DFT results

formula & symmetry & theory & result \\
\hline
TiRa$_{2}$O$_{4}$ & Pnma & HSE06 & conventional cell volume (Z = 4) 529.2 Å³ \\
Al$_{4}$GaP$_{4}$As & Cm & r2SCAN & volume of the conventional unit cell 417.8 Å³; number of formula units Z 2 \\
Pb$_{4}$HgPd & I422 & PBE & unit cell volume 325.0 Å³; number of formula units Z 2 \\
Fe$_{8}$CoZn$_{3}$O$_{16}$ & Cm & r²SCAN+U & volume of the conventional unit cell 600.9 Å³; number of formula units Z 2 \\
CsCl-type AlPd & - & PET-OMat-S (machine-learned potential) & unit cell volume 29.11 Å³; number of atoms in the cell 2; volume per atom 14.56 Å³ \\
Na5HCl4 & I4/mmm & SevenNet-l3i5 (machine-learned potential) & cell volume (20 atoms) 442.1 Å³ \\
Ga$_{2}$Co$_{6}$Zr$_{3}$ & Im-3m & r2SCAN & cell volume 632.3 Å³; number of atoms in the cell 44 \\
orthorhombic SiS$_{2}$ & Ibam & PET-OMAD-S+D3(BJ) (machine-learned potential) & unit-cell volume 266.1 Å³; number of atoms in the cell 12 \\
Cu$_{3}$Co & Fm-3m & PET-OMat-S (machine-learned potential) & unit cell volume (16 atoms) 185.6 Å³ \\
CuAu-type In$_{0.5}$Ga$_{0.5}$P & - & PBEsol+D3 & volume of the unit cell (4 atoms) 89.88 Å³ \\
CuRhRuTa & P4mm & PBEsol & cell volume V (Z = 1) 55.92 Å³ \\
Cs$_{4}$NBr & P-43m & PET-OMat-S (machine-learned potential) & volume of the unit cell (6 atoms) 432.3 Å³ \\
AlB2-type MnB2 & P6/mmm & r2SCAN & volume of the unit cell (3 atoms) 23.62 Å³ \\
InAlCl4 & P21/c & r²SCAN+rVV10 & volume of the conventional unit cell 677.8 Å³; number of atoms in the cell 24 \\
B2 AlNi & Pm-3m & CHGNet 0.3.0 (machine-learned potential) & unit-cell volume (2 atoms) 24.05 Å³; volume per atom 12.02 Å³ \\
Tl2CaTe2 & R-3m & r²SCAN+rVV10 & cell volume V (hexagonal axes, 15 atoms) 511.6 Å³ \\
AlAuSc & Pnma & r2SCAN & cell volume 221.6 Å³; number of formula units Z 4 \\
antifluorite ReK$_{2}$Br$_{6}$ & Fm-3m & r2SCAN & cell volume V (Z = 4) 1140 Å³; volume per atom 31.68 Å³ \\
AlCuNiZr & P-6m2 & r2SCAN & cell volume (Z = 2) 118.9 Å³; volume per atom 14.87 Å³ \\
Pd8Be7Zn & Pm-3m & r2SCAN & volume of the unit cell (Z = 1) 184.5 Å³ \\
Ti$_{2}$SrRaO$_{6}$ & P4/mmm & r²SCANh & unit-cell volume 125.0 Å³; number of atoms in the cell 10 \\
Hf3Te2 & I4/mmm & r²SCAN+D3(BJ) & conventional cell volume (Z = 2) 246.2 Å³ \\
AgLi$_{5}$O$_{4}$ & I-4 & r²SCANh & unit cell volume (Z = 2) 190.2 Å³ \\
AlMn$_{3}$As$_{3}$ & Cm & r2SCAN & unit cell volume 302.5 Å³; number of formula units Z 2 \\
CoMn$_{2}$Ge & Imm2 & r2SCAN & volume of the unit cell (Z = 2) 104.8 Å³ \\
ScRhH4 & P4/mmm & r2SCAN & conventional cell volume 46.50 Å³; number of formula units Z 1 \\
SnNi$_{8}$ & I4/mmm & PBEsol & volume of the unit cell (18 atoms) 203.0 Å³; volume per atom 11.28 Å³ \\
RaIn2Br6 & R3 & r²SCAN+D3(BJ) & cell volume (hexagonal axes, 27 atoms) 1080 Å³ \\
Ga$_{2}$InP$_{2}$As & Imm2 & LDA & volume of the conventional unit cell 263.2 Å³; number of atoms in the cell 12; volume per atom 21.93 Å³ \\
rutile SnO$_{2}$ & - & PBEsol & cell volume V (Z = 2) 73.29 Å³; volume per atom 12.21 Å³ \\
CaBaNH & P6$_{3}$mc & r²SCAN+rVV10 & unit cell volume 151.1 Å³; number of formula units Z 2; volume per atom 18.89 Å³ \\
Al$_{3}$W & P4/mmm & BEEF-vdW & unit cell volume (Z = 1) 63.32 Å³ \\